{"compound": "Rb2B4O7", "space_group": "Fdd2", "method": "HSE06 hybrid DFT", "calculated energy gap [eV]": 4.82}
{"compound": "Tc₂LaB₂", "space_group": "Fddd", "method": "r2SCAN meta-GGA", "volume [Å³ per atom]": 15.7}
{"compound": "α-FeSO₄", "space_group": "Cmcm", "system": "element: Fe", "method": "r2SCAN+U+V (U and V by linear response)", "largest magnetic moment on any atom calculated with r2SCAN+U+V [μB]": 3.49}
{"compound": "Na3VO2F4", "space_group": "Pc", "method": "r2SCAN meta-GGA", "theoretical density [g cm⁻³]": 3.12, "energy relative to competing phases [meV/atom]": 1, "crystal binding energy relative to isolated atoms [eV per atom]": 4.58}
{"compound": "K4P3H7", "space_group": "R3", "method": "r2SCAN meta-GGA", "volume [Å³ per atom]": 22.1}
{"compound": "B2 RuTi", "method": "DFT (PBEsol)", "room-temperature resistivity [μΩ-cm]": 5.1}
{"compound": "KF", "space_group": "Fm3̄m", "system": "external pressure of 10 GPa", "method": "GW (G0W0 from PBE)", "calculated direct band gap [eV]": 10.94, "observed": "KF (Fm-3m) at ambient pressure: band gap 10.8 eV"}
{"compound": "H₄P₃O₂Br₇", "space_group": "P1", "method": "r2SCAN+rVV10", "theoretical density [g cm⁻³]": 3.02, "energy relative to competing phases [meV/atom]": 100, "crystal binding energy relative to isolated atoms [eV per atom]": 2.82}
{"compound": "W₁₅V₂P₃", "space_group": "Amm2", "method": "r2SCAN meta-GGA", "theoretical density [g cm⁻³]": 16.09, "energy relative to competing phases [meV/atom]": 39, "crystal binding energy relative to isolated atoms [eV per atom]": 7.14, "DOS(E_F) [per eV per atom]": 0.42}
{"compound": "TiY₂GeO₇", "space_group": "Cm", "method": "r2SCAN meta-GGA", "volume [Å³ per atom]": 14.4}
{"compound": "AlLi₃F₆", "space_group": "C2/m", "method": "HSE06 hybrid DFT", "calculated energy gap [eV]": 10.59}
{"compound": "LaRh2Si2", "space_group": "I4/mmm", "method": "DFT (PBEsol)", "room-temperature resistivity [μΩ-cm]": 27.8}
{"compound": "Au₂RbCs", "space_group": "Fm3̄m", "method": "DFT (PBE)", "theoretical density [g cm⁻³]": 6.44, "energy relative to competing phases [meV/atom]": 6, "crystal binding energy relative to isolated atoms [eV per atom]": 2.19}
{"compound": "tetragonal HfO₂", "method": "DFT (PBE)", "direction-averaged optical dielectric constant": 5.024, "directionally averaged long-wavelength refractive index": 2.241, "double refraction (n_e − n_o)": -0.119, "observed": "HfO2 (phase not stated): electronic permittivity 4 (from refractive index squared), refractive index 1.95 (infrared)"}
{"compound": "LaSb₂", "space_group": "I4/mmm", "method": "r2SCAN+rVV10", "magnetic moment [μ_B/atom]": 0.00}
{"compound": "KMgP", "space_group": "P4/nmm", "method": "r2SCAN+rVV10", "effective mass of the large electron polaron [m0]": 0.277, "Fröhlich coupling constant for electrons": 0.86, "large electron polaron binding energy [meV]": 30.0, "Fröhlich coupling constant for holes": 2.01, "hole Fröhlich polaron binding energy E_pol [meV]": 70.2, "average energy of the polar LO modes [meV]": 35}
{"compound": "Ni₂SiO₄ spinel", "system": "double counting: following, kelvin: 600", "method": "PBEsol+DMFT at 600 K", "magnetic-ion PDOS normalized to the total DOS at the poorer DMFT gap edge (0 when the gap is absent or determined by a wide band) [%]": 64}
{"compound": "half-Heusler ZnLiAs", "space_group": "F4̄3m", "system": "external pressure of 12 GPa", "method": "DFT (PBEsol)", "volume [Å³ per atom]": 14.7}
{"compound": "Rh₂S₃", "space_group": "R3̄c", "system": "temperature: 300", "method": "Boltzmann equation in r2SCAN", "r²SCAN-calculated mean κ_ph at 300 K [W/(m·K)]": 25.8}
{"compound": "MnRb₂F₆", "space_group": "Fm3̄m", "method": "DFT (PBE)", "magnetic moment [μ_B/atom]": 0.00}
{"compound": "Be₂Cu₂Te₃", "space_group": "I4̄m2", "method": "HSE06+D3", "calculated direct gap E_g^dir [eV]": 1.83, "theoretical density [g cm⁻³]": 6.29, "energy relative to competing phases [meV/atom]": 118}
{"compound": "KSiBO₄", "space_group": "P6₃", "method": "r2SCAN meta-GGA", "E_f [eV per atom]": -2.72}
{"compound": "AlLiSiO₄", "space_group": "Imma", "method": "r2SCAN meta-GGA", "magnetic moment [μ_B/atom]": 0.00}
{"compound": "GaNi", "space_group": "Pm3̄m", "system": "fixed RuGa cell", "method": "DFT (PBEsol)", "C44 [GPa]": 45.18, "maximum spin magnetic moment on a single atom [μB]": 0.000, "polarization-averaged intraband plasma energy [eV]": 6.617, "directionally averaged resistivity–mean free path product [10⁻¹⁶ Ω m²]": 7.526, "polycrystalline Poisson's ratio ν (Hill average)": 0.358, "isotropic aggregate V_P [km s⁻¹]": 3.990}